Calculated properties

Task: estimate the LDA result for HP1-SiS2 (space group P21/c) (+2.4% uniaxial strain along [010], other dimensions held).
Answer: computed bandgap energy 2.7 eV

Task: estimate the HSE06 result for a (110) film of Os1 Sb1 Ta1 (about 13 Å thick (on the ordered crystal's own axes), with P for the outermost Sb).
Answer: computed bandgap energy 0.0 eV

Task: estimate the PBEsol+D3 result for In1 Sb1 Se3 (space group Cm, #8).
Answer: computed bandgap energy 0.4 eV
Experimentally, In1 Sb1 Se3 (α, orthorhombic) has a band gap of 1.1 eV.

Task: estimate the r²SCAN+rVV10 result for C36H20Fe4O12P2S2 (space group P-1).
Answer: computed bandgap energy 2.5 eV

Q: What does HSE06 give for In1 La3 O6 (space group Cmc2₁, #36)?
A: The computed bandgap energy is 4.3 eV.

Q: What does HSE06 give for Cu2 Ni1 O4 Si1 (space group P2/m, #10)?
A: The computed bandgap energy is 3.0 eV.

Task: estimate the HSE06 result for F6 K3 Na2 (space group C2/m, #12).
Answer: computed bandgap energy 0.0 eV

Q: What does sX-LDA give for BeMg4S3Te2 (space group R3m)?
A: The computed bandgap energy is 1.5 eV.